Simulation summary

crystal & space group & theory & DOS(EF) (with SOC) [per eV per atom] \\
\hline
Hf₂TiNi₂Pd₂As₄ & Pm, monoclinic & r2SCAN & 0.10 \\
Ca3Ag2AuIn3 & P-62m & r2SCAN & 0.54 \\